With r²SCAN+rVV10, we obtain for Ni3In2Bi5 (P2/m) an atomic volume of 25.2 Å³ per atom.
Calculations on Sc₂GaAlN₄ (No. 12) with DFT-LDA (remark: doubtful: it includes the strain energy of another functional's geometry) yield a formation energy of -1.58 eV atom⁻¹.
Calculations on B₅Al₃N₄As₄ (No. 160) with DFT (PBEsol) yield a density of states N(E) averaged over approximately EF ± 0.4 eV of 0.144 states/eV per atom.
Calculations on Mn₄Al₁₃Si₄ (No. 216) with r2SCAN meta-GGA (remark: metallic, and in good metals electrons carry most of the heat) yield a bulk modulus divided by modulus of rigidity of 1.42, a longitudinal speed of sound of 7.50 km s⁻¹, a S-wave velocity VS of 4.52 km s⁻¹, a Debye sound velocity vD of 5.00 km s⁻¹, a Debye characteristic temperature of 606 K and a κ_min of 1.5 W/m·K.
With HSE06 hybrid DFT, we obtain for the Sr-H pair (Sr(Zr)–Hᵢ) in monoclinic zirconium(IV) oxide (No. 14) (remark: the host may rearrange around Sr_Zr–H_i(+2); a lower state of Sr_Zr–H_i(+2) may be missing; the host may rearrange around Sr_Zr–H_i(+1)) a (2+/+) double donor level above the valence band of 0.45 eV and a (2+/+) double donor level below the conduction band of 4.76 eV.
With SevenNet-l3i5 (machine-learned potential), we obtain for W₃Fe (No. 225) (remark: not the ground state) a Voigt–Reuss–Hill shear modulus of 63.22 GPa, a Young's modulus E in the Hill approximation of 175.1 GPa, a second-order elastic constant C11 of 291.8 GPa, a second-order elastic constant C12 of 235.2 GPa, a second-order elastic constant C44 of 107.4 GPa and a ν_VRH of 0.385.
Calculations on 1L-WSSe (S side down) on a Cd(0001) electrode with r²SCAN+rVV10 with HSE06 band edges (remark: this method failed a lab check: a barrier's change between two contacts, against spectra) yield a Schottky barrier Φn of 0.247 eV and a Schottky barrier Φp of 1.683 eV.
With HSE06 hybrid DFT, we obtain for the (010) surface of BiNbO4 (Pnna) (ending in half a plane of Bi over O, from the bulk band edges) a surface ionisation energy of 5.91 eV.
Calculations on CaCoF5 (C2/c) with r²SCAN+U yield a formation energy of -3.06 eV atom⁻¹.
Calculations on Ru3RhPt2 (P3m1) with HSE06 hybrid DFT yield a density of states N(E) averaged over approximately EF ± 0.2 eV of 0.763 states/eV per atom.
With r²SCAN+rVV10, we obtain for Fm-3m SrO(100) on R-3 SbI3(10-11) an ideal work of separation of 0.277 J/m^2, a shortest film–substrate distance of 2.93 angstrom and a potential step due to the interface dipole of -0.749 eV.
Calculations on La₃FeAg (No. 12) with r2SCAN meta-GGA yield a La 5d projected DOS at the Fermi level (states/eV per La atom) of 0.92, a La 4f projected DOS at the Fermi level (states/eV per La atom) of 0.096, a Fe 3d projected DOS at the Fermi level (states/eV per Fe atom) of 0.51 and an Ag 4d projected DOS at the Fermi level (states/eV per Ag atom) of 0.034.